Computed values

orthorhombic Cd3Be2STe4 (Imm2) | MACE-MPA-0 (machine-learned potential) | unit cell volume (20 atoms): 563.4 Å³
monoclinic SnTiHf2Y4O14 (C2/m) | TPSS | conventional cell volume: 560.4 Å³ | number of atoms in the cell: 44 | volume per atom: 12.74 Å³
ZnSnP2O7 (P-1) | r²SCAN | unit cell volume (Z = 2): 307.3 Å³
tetragonal tantalum phosphide (TaP) (I4_1md) | GGA-PBE | volume of the unit cell (8 atoms): 127.1 Å³
hexagonal CdTi4Sb (P-6m2) | r²SCAN | unit cell volume (Z = 1): 107.9 Å³
trigonal BiSn2Ag6Ni3 (P3m1) | GGA-PBEsol | volume of the unit cell: 204.1 Å³ | number of formula units Z: 1
tetragonal BaCrC2O6 (I4/m) | r2SCAN+U | unit cell volume: 577.2 Å³ | number of atoms in the cell: 40 | volume per atom: 14.43 Å³
tetragonal TiZrGe (P4/nmm) | GGA-PBEsol | unit-cell volume: 105.8 Å³ | number of formula units Z: 2
tetragonal Cu2Sc2Ba3O5Te2 (I4/mmm) | DFT-LDA | unit cell volume (Z = 2): 490.5 Å³ | volume per atom: 17.52 Å³
cubic Al4SnMgO8 (F-43m) | SevenNet-l3i5 (machine-learned potential) | unit cell volume: 609.6 Å³ | number of formula units Z: 4
orthorhombic IrOsLaB2 (Fdd2) | r²SCAN | unit cell volume: 614.8 Å³ | number of atoms in the cell: 40
B19 PtV | r²SCAN | cell volume V (4 atoms): 57.36 Å³
tetragonal AgNaF4 (I4/mcm) | r²SCAN | cell volume V: 316.1 Å³ | number of formula units Z: 4
hexagonal cadmium selenide (CdSe) (P6_3/mmc) | OFR2 | unit cell volume: 91.01 Å³ | number of formula units Z: 2
tetragonal MoH (P4_2/mmc) | SevenNet-l3i5 (machine-learned potential) (remark: doubtful: it relaxed to a cell whose proportions differ from the given one's by over 8%) | volume of the unit cell: 39.14 Å³ | number of atoms in the cell: 4 | volume per atom: 9.786 Å³
trigonal palladium ditelluride (PdTe2) (P-3m1) | r²SCAN | cell volume: 75.18 Å³ | number of formula units Z: 1
hexagonal InTi4GeN2 (P-6m2) | PET-OMAD-S (machine-learned potential) | unit cell volume: 105.8 Å³ | number of formula units Z: 1
C10H10N4O8U (P-1) | r2SCAN+rVV10 | unit cell volume: 688.4 Å³ | number of formula units Z: 2 | volume per atom: 10.43 Å³
Ni6BSi2 (P-62m) | PW91 | unit cell volume: 93.73 Å³ | number of atoms in the cell: 9
orthorhombic palladium silicide (Pd2Si) (Immm) | HISS | conventional cell volume (6 atoms): 82.92 Å³
monoclinic ScHo2Na3Te6 (C2/m) | r2SCAN+rVV10 | unit-cell volume (Z = 2): 718.8 Å³ | volume per atom: 29.95 Å³
hexagonal Os3EuB2 (P6/mmm) | r²SCAN | unit cell volume: 81.00 Å³ | number of atoms in the cell: 6
ScSb3Se6 (R-3m) | r2SCAN+rVV10 | unit-cell volume (hexagonal axes, 60 atoms): 1595 Å³
monoclinic Sc5AuNa6O12 (C2/m) | r²SCAN | volume of the conventional unit cell (48 atoms): 571.7 Å³
In2Ga3AlAs6 (Cm) | PET-OMat-S (machine-learned potential) | unit cell volume (24 atoms): 615.7 Å³ | volume per atom: 25.65 Å³
rhombohedral VMnO2 (R-3m) | r²SCAN | unit cell volume (hexagonal axes, 12 atoms): 123.1 Å³
orthorhombic Fe2YCaO6 (Pmn2_1) | r2SCAN+U | unit cell volume: 221.4 Å³ | number of atoms in the cell: 20
Pd5Sn7 (I4mm) | GGA-PBEsol | volume of the conventional unit cell: 495.0 Å³ | number of atoms in the cell: 24 | volume per atom: 20.62 Å³
tetragonal Ni4CoFe5 (P4/mmm) | r²SCAN | volume of the unit cell (10 atoms): 112.0 Å³
monoclinic tantalum pentachloride (TaCl5) (C2/m) | GGA-PBE | volume of the unit cell: 2596 Å³ | number of atoms in the cell: 72
cubic cobalt hexafluorozirconate | r²SCAN | cell volume: 525.1 Å³ | number of formula units Z: 4 | volume per atom: 16.41 Å³
orthorhombic Fe3Ba4O10 (Cmce) | r2SCAN+U | volume of the unit cell: 923.4 Å³ | number of atoms in the cell: 68